formula & space group & theory & result \\
\hline
hcp cesium & - & PET-OMAD-S (machine-learned potential) & cell volume (2 atoms) 231.1 Å³ \\
Br$_9$Cs$_3$Mn$_2$Sr & P$\bar{3}$m1 & r2SCAN+U+rVV10 & unit-cell volume (Z = 1) 510.1 Å³; volume per atom 34.01 Å³ \\
Rh$_3$TaTi$_2$ & P4/mmm & r2SCAN & volume of the conventional unit cell 90.22 Å³; number of formula units Z 1 \\
CoO$_8$Sr$_4$Ta & Cmmm & r2SCAN & unit-cell volume 375.5 Å³; number of atoms in the cell 28; volume per atom 13.41 Å³ \\